First-principles data

[DFT (r2SCAN)] Nb [Im-3m]: cell volume V (2 atoms) = 35.99 Å³
[DFT (r2SCAN)] GaCdLiF6 [No. 163]: conventional cell volume = 203.4 Å³, number of atoms in the cell = 18
[rev-vdW-DF2] Zn4Sn4Te3Se5 [No. 35]: cell volume V (32 atoms) = 909.1 Å³
[EAM (force field)] Ti3MoAlCo [Amm2]: volume of the unit cell = 389.7 Å³, number of atoms in the cell = 24
[rMS-RPBEl] ZnAu3 [No. 187]: cell volume (4 atoms) = 65.76 Å³
[DFT (LDA)] HgCdSSe [No. 46]: conventional cell volume (32 atoms) = 845.8 Å³
[DFT (r2SCAN)] InAuMg [No. 216]: cell volume V (Z = 4) = 268.0 Å³
[DFT (r2SCAN)] BeW2B [No. 38]: unit cell volume = 86.32 Å³, number of atoms in the cell = 8
[PET-OMat-S (machine-learned potential)] Ti2FeNi9 [P4/mmm]: unit cell volume = 137.6 Å³, number of atoms in the cell = 12, volume per atom = 11.47 Å³
[DFT (r2SCAN)] Zr4NiPd [I422]: unit-cell volume (Z = 2) = 231.0 Å³
[r2SCAN+rVV10] kesterite-type ZnCu2SiTe4: cell volume V = 419.7 Å³, number of formula units Z = 2
[MACE-MPA-0 (machine-learned potential)] W2Fe3V3Zr4 [No. 166]: unit cell volume (hexagonal axes) = 1180 Å³, number of atoms in the cell = 72
[DFT (r2SCAN)] Sn2Ni3Pd2 [No. 166]: unit cell volume (hexagonal axes, 21 atoms) = 306.5 Å³
[DFT (PBEsol)] Li2TaNbO6 [R3]: volume of the conventional unit cell (hexagonal axes) = 316.6 Å³, number of formula units Z = 3, volume per atom = 10.55 Å³
[BEEF-vdW] RuHfSi [No. 62]: unit-cell volume (Z = 4) = 191.2 Å³
[DFT (r2SCAN)] Ti6CoCu [I4/mmm]: cell volume V (Z = 2) = 247.2 Å³
[DFT (r2SCAN)] SrGeF6 [R-3]: unit-cell volume (hexagonal axes) = 293.8 Å³, number of formula units Z = 3, volume per atom = 12.24 Å³
[rVV10] W3V5 [No. 65]: cell volume V (16 atoms) = 235.7 Å³, volume per atom = 14.73 Å³
[DFT (PBEsol)] D022 TiAl3 [I4/mmm]: cell volume V (8 atoms) = 124.5 Å³
[DFT (LDA)] GaHg2Ca3 [No. 123]: cell volume V = 143.8 Å³, number of atoms in the cell = 6
[DFT (PBEsol)] SnCu2Rh [No. 12]: cell volume V = 112.4 Å³, number of atoms in the cell = 8
[r2SCAN+rVV10] Al8CoY2 [No. 123]: cell volume V = 194.8 Å³, number of formula units Z = 1, volume per atom = 17.71 Å³
[DFT (r2SCAN)] hexagonal CdS: volume of the conventional unit cell = 101.6 Å³, number of atoms in the cell = 4
[r2SCAN+D3(BJ)] Hf3S4Te2 [No. 12]: conventional cell volume = 474.5 Å³, number of formula units Z = 2, volume per atom = 26.36 Å³
[DFT (r2SCAN)] CuCdLaCa [No. 216]: unit cell volume (16 atoms) = 420.2 Å³
[DFT (r2SCAN)] Sr3K2O4 [No. 164]: conventional cell volume (9 atoms) = 196.1 Å³
[DFT (PBEsol)] Pt2InSi2 [No. 12]: unit-cell volume (Z = 2) = 169.2 Å³
[DFT (r2SCAN)] NiRuBi2O6 [No. 123]: cell volume V = 119.1 Å³, number of atoms in the cell = 10, volume per atom = 11.91 Å³
[vdW-DF-C09] Ga4SiGeTe2 [No. 82]: unit-cell volume = 426.3 Å³, number of formula units Z = 2
[DFT (r2SCAN)] Ta6Bi2P [P-62m]: volume of the conventional unit cell = 169.1 Å³, number of atoms in the cell = 9
[revTPSS] Sn3C5 [P-43m]: unit cell volume = 104.3 Å³, number of formula units Z = 1
[DFT (LDA)] β-NaFeO2-type GaLiSe2: conventional cell volume (16 atoms) = 359.5 Å³